Computed values

crystal  space group  case  theory  remark  net magnetic moment μ [μB/atom]
BiInO3  Pna21  -  hybrid DFT (HSE06)  -  0.0
TlBaMnCl$_{5}$  C2/c, #15  -  r2SCAN+U+rVV10  -  0.0
SrZnOsO$_{5}$  P$\bar{1}$, #2  -  DFT (r2SCAN)  -  0.0
Ti$_{2}$FePdCu$_{2}$Al$_{2}$  P$\bar{4}$m2, #115  -  DFT (r2SCAN)  -  0.0
Zr$_{2}$CrIn  P4/mmm, #123  -  DFT (r2SCAN)  -  0.2
YAl7N8  Cm  -  DFT (r2SCAN)  -  0.0
BiBO3  R-3c  -  r2SCAN+rVV10  -  0.0
CrAl3  I4/mmm  -2% uniaxial strain along [001]  DFT-LDA  not the ground state  0.4